- W2MoS5Se (Cm): PBE+D3(BJ) volume of the unit cell (18 atoms) 319.3 Å³
- Cs3Sr2PbCl9 (P-3m1): r2SCAN volume of the unit cell 548.6 Å³, number of formula units Z 1, volume per atom 36.58 Å³
- inverse Heusler Fe$_2$CoGa: HSEsol volume of the unit cell 189.8 Å³, number of formula units Z 4
- PdPtS2 (I4122): MACE-MPA-0 (machine-learned potential) volume of the unit cell 307.3 Å³, number of atoms in the cell 16
- Pb$_4$Te$_2$Br$_3$Cl (Cm, monoclinic): r²SCAN+rVV10 volume of the unit cell 683.4 Å³, number of formula units Z 2
- ordered Si$_{0.75}$Ge$_{0.25}$O$_2$ (P3m1, trigonal): rigid-ion Morse (force field) volume of the unit cell (12 atoms) 215.2 Å³, volume per atom 17.94 Å³
- TlBiS2 (R-3m): MACE-MPA-0 (machine-learned potential) volume of the unit cell (hexagonal axes, Z = 3) 336.7 Å³, volume per atom 28.06 Å³
- Sr$_2$TmBiO$_6$ (P2$_1$/c, monoclinic): r2SCAN volume of the unit cell 291.4 Å³, number of formula units Z 2
- Ti2Ni2Zn (P4/mbm): r2SCAN volume of the unit cell 135.9 Å³, number of formula units Z 2, volume per atom 13.59 Å³
- cadmium diphosphate (C2/m, monoclinic): r²SCAN+rVV10 volume of the unit cell 271.5 Å³, number of formula units Z 2
- CsRbAuInCl$_6$ (F-43m, cubic): LDA volume of the unit cell (40 atoms) 1063 Å³
- La$_3$BC$_2$N (Cmcm, orthorhombic): PBEsol volume of the unit cell 481.0 Å³, number of formula units Z 4, volume per atom 17.18 Å³
- LiAuCl2 (R-3m): PBEsol volume of the unit cell (hexagonal axes, 12 atoms) 249.0 Å³
- rutile-type ruthenia: r2SCAN volume of the unit cell 62.35 Å³, number of formula units Z 2
- LiNi$_6$O$_6$F (I4/mmm, tetragonal): PBE+U volume of the unit cell (Z = 2) 259.3 Å³
- Sn$_5$SbTe$_4$ (I4/m, tetragonal): r²SCAN+rVV10 volume of the unit cell 616.6 Å³, number of formula units Z 2, volume per atom 30.83 Å³